## Zr3GeO8 in I-42m
G0W0 with spin-orbit coupling results
calculated band-gap energy: 6.15 eV

## GaGeMn2Ru4 in No. 166
r2SCAN results
calculated band-gap energy: 0.00 eV

## C2In4Ni in No. 4
r2SCAN results
calculated band-gap energy: 0.00 eV

## TiRuTe in F-43m, on the lattice of ZrRuTe
HSE06 results
calculated band-gap energy: 1.27 eV

## Ca2GaPd3 in No. 166
MS-B86bl results
calculated band-gap energy: 0.00 eV

## Ag3AuC8K4 in No. 69
DD-RSH-CAM results
calculated band-gap energy: 4.93 eV

## SrScSn, (100) film, about 7 Å thick (on the ordered crystal's own axes)
PBEsol results
calculated band-gap energy: 0.00 eV

## FeMn3Nb8O24 in No. 3
HSE06 results
calculated band-gap energy: 2.56 eV